Computed values

With r2SCAN, with independent particles, we obtain for tetragonal TiWZn (P4/nmm, tetragonal) an Im(ñ) of the film at 248 nm of 3.03 and a film refractive index at 248 nm of 2.18.